compound & symmetry & case & method & cleaving energy [J/m²] \\
\hline
WMoTe4 & C2/m & sheet, 1 layer & PBE+D3(BJ) & 0.62 \\
MoSTe & R3m & sheet, 1 layer & LDA & 0.30 \\